Computed values

monoclinic RbNaH2O2 [Pm] by PBE+D3 => cell volume V 96.30 Å³, number of atoms in the cell 6, volume per atom 16.05 Å³
trigonal InGa2SbAs2 [P3m1] by LDA => cell volume (6 atoms) 155.0 Å³
Sr2PtSi3 [Fmmm] by r2SCAN => cell volume 1108 Å³, number of formula units Z 8
monoclinic NaMo2S4 [C2/m] by r2SCAN => unit-cell volume (Z = 2) 268.1 Å³
MgGeTi2O6 [R3] by r2SCAN => unit cell volume (hexagonal axes) 329.1 Å³, number of atoms in the cell 30
orthorhombic La2Au3In5 [Cmc21] by r2SCAN => unit cell volume (Z = 4) 960.4 Å³
rhombohedral Li2TaAsO6 [R-3] by PBEsol => unit cell volume (hexagonal axes, Z = 3) 286.4 Å³
monoclinic C15H12Cl2N2O3 [Cc] by r2SCAN+rVV10 => unit cell volume 1390 Å³, number of formula units Z 4
monoclinic Au2Ag8InSb [C2/m] by HSE06 => unit cell volume 445.3 Å³, number of formula units Z 2, volume per atom 18.55 Å³
RbMo5O8 [C2/m] by r2SCAN+U => cell volume 382.5 Å³, number of atoms in the cell 28, volume per atom 13.66 Å³
monoclinic Ag3CuBr6 [P21/c] by r2SCAN+rVV10 => unit cell volume (20 atoms) 510.0 Å³
BaLuAgS3 [Cmcm] by r2SCAN => conventional cell volume 571.0 Å³, number of formula units Z 4, volume per atom 23.79 Å³
tetragonal Co2Rh4Be3Al2 [I4/mmm] by r2SCAN => volume of the unit cell 250.1 Å³, number of formula units Z 2, volume per atom 11.37 Å³
TiCuNi4 [R3m] by PBEsol => conventional cell volume (hexagonal axes) 206.9 Å³, number of atoms in the cell 18
tetragonal MgTl2SiSe4 [I-42m] by r2SCAN => cell volume 432.4 Å³, number of atoms in the cell 16
trigonal Sn2PtSe6 [P-3m1] by PBE+D3(BJ) => conventional cell volume (9 atoms) 210.8 Å³